{"formula": "orthorhombic GdAu (110)", "sg": "No. 63", "case": "outermost layer Au, subsurface Gd", "xc": "r²SCAN", "average surface stress (f_xx + f_yy)/2 (positive in tension) [N/m]": 0.9}
{"formula": "C15 ScNi2 (110)", "case": "outermost layer half a layer of Ni, subsurface ScNi", "xc": "r²SCAN", "average surface stress (f_xx + f_yy)/2 (positive in tension) [N/m]": 1.1}
{"formula": "tetragonal Hf2Ag (001)", "sg": "No. 139", "case": "outermost layer half a layer of Ag, subsurface Hf", "xc": "r²SCAN", "average surface stress (f_xx + f_yy)/2 (positive in tension) [N/m]": 2.0}
{"formula": "monoclinic palladium(II) nitrate (10-1)", "sg": "No. 14", "case": "outermost layer half a layer of O, subsurface N, O, half a layer of O, half a layer of O, Pd, N, O, half a layer of O and 2 O", "xc": "r2SCAN+rVV10", "average surface stress (f_xx + f_yy)/2 (positive in tension) [N/m]": 0.1}
{"formula": "monoclinic Sc5GeSe5 (010)", "sg": "No. 12", "case": "outermost layer Sc5GeSe5, subsurface Sc5GeSe5", "xc": "r²SCAN", "average surface stress (f_xx + f_yy)/2 (positive in tension) [N/m]": 1.3}
{"formula": "dyscrasite (Ag3Sb)", "sg": "No. 25", "case": "(010) slab, outermost layer half a layer of AgSb, subsurface 2 Ag", "xc": "r²SCAN", "average surface stress (f_xx + f_yy)/2 (positive in tension) [N/m]": 1.9}
{"formula": "tetragonal MnCo4Ge6 (101)", "sg": "No. 121", "case": "outermost layer half a layer of MnGe, subsurface Ge", "xc": "r²SCAN", "average surface stress (f_xx + f_yy)/2 (positive in tension) [N/m]": 0.7}
{"formula": "tetragonal PtHg2 (100)", "sg": "No. 123", "case": "outermost layer half a layer of Hg, subsurface PtHg", "xc": "r²SCAN", "average surface stress (f_xx + f_yy)/2 (positive in tension) [N/m]": 1.3}
{"formula": "tetragonal CFTS (110)", "sg": "No. 111", "case": "outermost layer half a layer of Cu, subsurface S", "xc": "r²SCAN", "average surface stress (f_xx + f_yy)/2 (positive in tension) [N/m]": 0.4}
{"formula": "orthorhombic Ba3Au4In4 (100)", "sg": "No. 71", "case": "outermost layer Ba3Au4In4, subsurface Ba3Au4In4", "xc": "r²SCAN", "average surface stress (f_xx + f_yy)/2 (positive in tension) [N/m]": 0.6}
{"formula": "tetragonal La2BiN (101)", "sg": "No. 129", "case": "outermost layer La, subsurface N", "xc": "r2SCAN+rVV10", "average surface stress (f_xx + f_yy)/2 (positive in tension) [N/m]": 0.5}
{"formula": "ZrMoGe", "sg": "Pnma", "case": "(210) surface, ending in Ge over Zr", "xc": "r²SCAN", "average surface stress (f_xx + f_yy)/2 (positive in tension) [N/m]": 1.8}
{"formula": "monoclinic NiIr (100)", "sg": "No. 12", "case": "outermost layer NiIr, subsurface NiIr", "xc": "r²SCAN", "average surface stress (f_xx + f_yy)/2 (positive in tension) [N/m]": 4.1}
{"formula": "Cr2B", "sg": "Fddd", "case": "(010) surface, ending in Cr over Cr2B2", "xc": "r²SCAN", "average surface stress (f_xx + f_yy)/2 (positive in tension) [N/m]": -2.0}
{"formula": "half-Heusler ErAuSn (110)", "sg": "No. 216", "case": "outermost layer ErAuSn, subsurface ErAuSn", "xc": "r²SCAN", "remark": "4f levels left out", "average surface stress (f_xx + f_yy)/2 (positive in tension) [N/m]": 1.3}
{"formula": "orthorhombic Pt5Ga3 (221)", "sg": "No. 65", "case": "outermost layer PtGa, subsurface Pt3Ga", "xc": "r²SCAN", "average surface stress (f_xx + f_yy)/2 (positive in tension) [N/m]": 3.9}
{"formula": "high-pressure delta-vanadium(V) oxide (111)", "case": "outermost layer O, subsurface O and O", "xc": "r²SCAN", "average surface stress (f_xx + f_yy)/2 (positive in tension) [N/m]": 0.3}
{"formula": "tetragonal ZrGa (101)", "sg": "No. 141", "case": "outermost layer Zr, subsurface Ga and Zr", "xc": "r²SCAN", "average surface stress (f_xx + f_yy)/2 (positive in tension) [N/m]": 1.1}
{"formula": "NiPdGe", "sg": "P4/nmm", "case": "(100) surface, ending in NiPdGe over NiPdGe", "xc": "r²SCAN", "average surface stress (f_xx + f_yy)/2 (positive in tension) [N/m]": 1.1}
{"formula": "hexagonal BaFe2Al9 (11-20)", "sg": "No. 191", "case": "outermost layer half a layer of Al, subsurface 2 Al and BaFe2Al3", "xc": "r²SCAN", "average surface stress (f_xx + f_yy)/2 (positive in tension) [N/m]": -0.1}
{"formula": "orthorhombic YbPdGa (001)", "sg": "No. 62", "case": "outermost layer Ga, subsurface Pd", "xc": "r²SCAN", "average surface stress (f_xx + f_yy)/2 (positive in tension) [N/m]": 0.4}
{"formula": "cubic Ta3SiN4 (211)", "sg": "No. 221", "case": "outermost layer half a layer of Ta2N2, subsurface TaSiN2", "xc": "r²SCAN", "average surface stress (f_xx + f_yy)/2 (positive in tension) [N/m]": 4.1}
{"formula": "tetragonal ordered Ta0.2Nb0.8Mo (110)", "sg": "No. 123", "case": "outermost layer TaNb4Mo5, subsurface TaNb4Mo5", "xc": "r²SCAN", "average surface stress (f_xx + f_yy)/2 (positive in tension) [N/m]": 3.9}
{"formula": "hexagonal LaTiGe3 (10-10)", "sg": "No. 194", "case": "outermost layer Ge, subsurface La", "xc": "r²SCAN", "average surface stress (f_xx + f_yy)/2 (positive in tension) [N/m]": 2.0}